r2SCAN+rVV10 run on Ni3CoMn (Cm) finished: volume of the conventional unit cell = 111.3 Å³, number of atoms in the cell = 10
AM05 run on SnBiAu2 (P-6m2) finished: volume of the conventional unit cell = 95.58 Å³, number of formula units Z = 1, volume per atom = 23.90 Å³
DFT (LDA) run on CdHgSTe (R3m) finished: volume of the conventional unit cell (hexagonal axes) = 347.3 Å³, number of formula units Z = 3
SG4 run on Ba3GeO (I4/mcm) finished: volume of the conventional unit cell (Z = 4) = 593.7 Å³
hybrid DFT (HSE06) run on Cu2Sb-type dimanganese antimonide finished: volume of the conventional unit cell (6 atoms) = 121.8 Å³
PET-OMat-S (machine-learned potential) run on AlIn3NAs3 (P3m1) finished: volume of the conventional unit cell (Z = 1) = 195.6 Å³
r2SCAN+SOC run on VTaN2 (Cmc2_1) finished: volume of the conventional unit cell (16 atoms) = 155.4 Å³, volume per atom = 9.713 Å³
DFT (r2SCAN) run on ScMn6Ge6 (Immm) finished: volume of the conventional unit cell (Z = 2) = 367.4 Å³
DFT (LDA) run on boron phosphide (BP) (R-3m) finished: volume of the conventional unit cell (hexagonal axes) = 136.6 Å³, number of atoms in the cell = 12
MACE-MPA-0 (machine-learned potential) run on Al4CuIr (P4/mmm) finished: volume of the conventional unit cell (Z = 1) = 100.4 Å³
r2SCAN+rVV10 run on Cd2MgTe3 (Cc) finished: volume of the conventional unit cell = 820.1 Å³, number of atoms in the cell = 24
DFT (r2SCAN) run on Heusler SnPd2Sc finished: volume of the conventional unit cell (16 atoms) = 281.1 Å³
DFT (PBE) run on Pd3Li2B (P4_332) finished: volume of the conventional unit cell (24 atoms) = 317.0 Å³
r2SCAN+rVV10 run on AgLaCa2F8 (I4/mmm) finished: volume of the conventional unit cell = 345.8 Å³, number of formula units Z = 2
DFT (r2SCAN) run on SrScPd (P4/nmm) finished: volume of the conventional unit cell (Z = 2) = 168.1 Å³
DFT (r2SCAN) run on BiSc4AsSe2 (P2/m) finished: volume of the conventional unit cell (Z = 1) = 176.8 Å³